DFT results

Co$_{2}$SbAsS$_{2}$ (P2$_{1}$) (+2% uniaxial strain along [001]) was studied in PET-OMat-S+D3(BJ) (machine-learned potential), where its lowest zone-center optical phonon frequency (negative if imaginary) equals 118.2 cm⁻¹.
the francium iron fluoride FrFeF$_{6}$ (R-3) was studied in HSE06, where its lowest zone-center optical phonon frequency (negative if imaginary) equals 15.28 cm⁻¹.
yttrium sesquisulfide (Y$_{2}$S$_{3}$) (P-3m1) was studied in HSE06, where its lowest zone-center optical phonon frequency (negative if imaginary) equals 91.29 cm⁻¹.
SrCa$_{2}$Ga$_{4}$ intermetallic (Immm) (+2.4% biaxial strain in the (001) plane) was studied in r²SCAN, where its lowest zone-center optical phonon frequency (negative if imaginary) equals 66.91 cm⁻¹.